According to r2SCAN, RbNaPtC2 (P3m1) has a conventional cell volume (5 atoms) of 116.1 Å³ and a volume per atom of 23.22 Å³.
At the r²SCAN+rVV10 level, Rb5Te3 (I4/m) shows a unit-cell volume of 1336 Å³ and a number of formula units Z of 4.
At the PBE level, CaGaSnH (P3m1) shows a cell volume V (4 atoms) of 82.88 Å³.
At the PBEsol level, LaTaTe4 (Cmc21) (remark: doubtful: it relaxed to a cell whose proportions differ from the given one's by over 8%) shows a volume of the conventional unit cell of 734.3 Å³ and a number of atoms in the cell of 24.
At the HSE06 level, Pb2HgZnS4 (R3m) shows a unit cell volume (hexagonal axes) of 683.1 Å³ and a number of formula units Z of 3.
According to HISS, Ta2VCr (P4/mmm) has a volume of the conventional unit cell (Z = 1) of 60.71 Å³.
According to LDA, SrNbO3 (Pm-3m) has a unit cell volume (5 atoms) of 63.47 Å³.
According to r²SCAN+U, Rb3CoO4 (Imm2) has a cell volume (16 atoms) of 321.3 Å³ and a volume per atom of 20.08 Å³.
According to r²SCAN+rVV10, Tl2YPaSe4 (P2/m) has a unit-cell volume of 231.2 Å³ and a number of formula units Z of 1.
At the r²SCAN+rVV10 level, Y4ZnTe3 (Cmcm) shows a conventional cell volume (Z = 4) of 881.9 Å³.
According to r²SCAN+rVV10, Cu2ZrBr6 (R-3) has a cell volume V (hexagonal axes, 27 atoms) of 723.3 Å³.
At the MACE-MPA-0 (machine-learned potential) level, NaLaHfZrO6 (I-4) shows a volume of the unit cell of 274.3 Å³ and a number of formula units Z of 2.
According to PBEsol, WC-type VN (P-6m2) has a unit-cell volume of 16.71 Å³, a number of formula units Z of 1 and a volume per atom of 8.357 Å³.
According to SevenNet-0 (machine-learned potential), TiWIrCu (Pm) (remark: doubtful: it relaxed to a cell whose proportions differ from the given one's by over 8%) has a unit cell volume of 114.1 Å³ and a number of atoms in the cell of 8.
At the r2SCAN level, stannite Cu2ZnGeSe4 (I-42m) shows a unit-cell volume (Z = 2) of 348.3 Å³.
At the GFN1-xTB (tight binding) level, rock salt PbTe (Fm-3m) shows a unit-cell volume of 241.3 Å³ and a number of formula units Z of 4.
According to PBEsol, Zn2Hg2SSe3 (R3m) has a volume of the conventional unit cell (hexagonal axes) of 590.9 Å³ and a number of atoms in the cell of 24.
According to MEAM (force field), MnFe (Pm-3m) has a conventional cell volume of 24.03 Å³, a number of atoms in the cell of 2 and a volume per atom of 12.01 Å³.
According to PBEsol, CuAg5Zn4Al2 (Pmm2) has a volume of the conventional unit cell (Z = 1) of 180.0 Å³.
According to SG4, Mg6BiSbN (F-43m) has a unit cell volume of 709.9 Å³, a number of formula units Z of 4 and a volume per atom of 19.72 Å³.
According to PET-OMAD-S+D3(BJ) (machine-learned potential), ZnCdN12 (P1) has a volume of the unit cell of 203.6 Å³ and a number of formula units Z of 1.
At the r2SCAN level, TaPt2Ni (I4/mmm) shows a volume of the conventional unit cell (Z = 2) of 115.8 Å³.
According to r²SCAN+rVV10, BaSrAs2 (Cm) has a conventional cell volume of 247.0 Å³, a number of formula units Z of 2 and a volume per atom of 30.88 Å³.
According to rev-vdW-DF2, InYAl2N4 (P-42m) has a unit cell volume of 108.8 Å³ and a number of formula units Z of 1.